When Cu3Se2Te (P3m1) is calculated with SevenNet-l3i5 (machine-learned potential), the unit-cell volume is 258.0 Å³, the number of atoms in the cell is 12 and the volume per atom is 21.50 Å³.
When In3AlAs4 (P-43m, cubic) is calculated with DFT (PBEsol), the unit cell volume is 213.5 Å³ and the number of formula units Z is 1.
When NaTe (P63/mmc) is calculated with PET-MAD-S 1.6 (machine-learned potential), the unit cell volume (4 atoms) is 128.2 Å³.
When Ru2Cu (R32, rhombohedral) is calculated with r²SCAN+D3(BJ)+SOC, the conventional cell volume (hexagonal axes) is 231.2 Å³ and the number of formula units Z is 6.
We ran DFT (r2SCAN) on PtAl4Si (P4/mmm, tetragonal) and found that its unit cell volume (Z = 1) is 104.3 Å³ and its volume per atom is 17.38 Å³.
We ran DFT (r2SCAN) on Sr2La3Ti2V2N10 (I4/mmm, tetragonal) and found that its unit cell volume (Z = 2) is 535.0 Å³.
When ordered Ta0.2Nb0.8C (R-3m, rhombohedral) is calculated with DFT (r2SCAN), the unit cell volume (hexagonal axes) is 336.0 Å³ and the number of atoms in the cell is 30.
We ran r²SCAN+rVV10 on TlYP2Se6 (P21, monoclinic) and found that its unit-cell volume is 518.2 Å³, its number of formula units Z is 2 and its volume per atom is 25.91 Å³.
When wurtzite aluminum monophosphide (P63mc, hexagonal) is calculated with PET-OMat-S (machine-learned potential), the unit cell volume is 83.54 Å³ and the number of formula units Z is 2.
We ran MACE-MPA-0 (machine-learned potential) on zinc-blende aluminium antimonide and found that its volume of the unit cell is 239.3 Å³ and its number of formula units Z is 4.
When BiSc3O6 (Pc) is calculated with r²SCAN+rVV10, the unit cell volume (Z = 8) is 987.2 Å³ and the volume per atom is 12.34 Å³.
When Sb2S2Te (R3m, rhombohedral) is calculated with vdW-DF3-opt2, the volume of the conventional unit cell (hexagonal axes, 15 atoms) is 399.7 Å³ and the volume per atom is 26.65 Å³.
We ran DFT (r2SCAN) on β-trilithium antimonide and found that its unit-cell volume (Z = 4) is 278.7 Å³.
We ran PBE+D3(BJ) on Ti2Sn3S10 (C2/m, monoclinic) and found that its unit cell volume (Z = 2) is 629.8 Å³.
We ran MS0 on Nb5Mn (P4/mmm, tetragonal) and found that its volume of the unit cell (Z = 1) is 99.65 Å³.
When Pb2SnTiO6 (Pmm2, orthorhombic) is calculated with DFT (PBEsol), the volume of the unit cell is 131.4 Å³ and the number of formula units Z is 1.
When Ti3Ni (Pm-3n) is calculated with DFT (r2SCAN), the unit cell volume is 118.9 Å³, the number of formula units Z is 2 and the volume per atom is 14.86 Å³.
When EuBiW2O9 (Pnma) is calculated with BLYP, the conventional cell volume (Z = 4) is 787.8 Å³.
When Ba24(BO3)8P7F (Cm, monoclinic) is calculated with DFT (r2SCAN), the unit-cell volume is 2886 Å³ and the number of formula units Z is 2.
When YSc3As3S (Amm2) is calculated with DFT (r2SCAN), the conventional cell volume is 333.4 Å³ and the number of atoms in the cell is 16.
When Lu4V3TcO14 (R-3m, rhombohedral) is calculated with r²SCAN+U, the conventional cell volume (hexagonal axes, 66 atoms) is 741.2 Å³.
We ran DFT-LDA on Ni2Cu5 (C2/m, monoclinic) and found that its unit cell volume is 147.8 Å³ and its number of formula units Z is 2.
We ran HSE06+D3(BJ) on BiSb3Se6 (Pm) and found that its cell volume (Z = 1) is 261.7 Å³.
We ran DFT (PBEsol) on SnPb3Te4 (Pm-3m) and found that its cell volume V (8 atoms) is 262.7 Å³.